DFT results

Task: estimate the MACE-MPA-0 (machine-learned potential) result for La₈Pd₂Se₂SO₃ in C2/m, no. 12.
Answer: E_form -1.92 eV/atom

Task: estimate the r2SCAN result for CoPtRu₂Al₄ in P4mm, no. 99.
Answer: E_form -0.77 eV/atom

Q: What does TPSS give for Mo₃S₅Se in R3, no. 146 (remark: doubtful: it includes the strain energy of another functional's geometry)?
A: The E_form is -0.63 eV/atom.

Q: What does r2SCAN give for Fr₂ZnH₄ in I4/mmm, no. 139?
A: The E_form is -0.12 eV/atom.